Calculations on Mg2PtIn in P4/mmm with r2SCAN yield a DOS(E_F) of 0.26 per eV per atom.

Calculations on orthorhombic Cr2F9KPb in Pnma, orthorhombic with r²SCAN+U shifted to the HSE06 gap yield a direct absorption onset at α = 1 μm⁻¹ of 5.61 eV, a calculated excess of the optical onset over the energy gap of 0.15 eV, a direct absorption onset at α = 10 μm⁻¹ of 6.65 eV, a coefficient of direct absorption for 589 nm light of 0.00 per μm and a photovoltaic efficiency limit of a 0.5 μm film from direct optical transitions of 0.0 %.

With r²SCAN+rVV10, we obtain for UB2O6 in C2/c (at 300 K) a phonon frequency below which 50% of the heat is carried for a grain size of 100 nm of 103 1/cm and a phonon frequency below which 90% of the heat is carried for a grain size of 100 nm of 676 1/cm.

Calculations on Pb3O5 in Cmce with r²SCAN + SOC yield an E_g (r2SCAN+SOC) of 1.31 eV.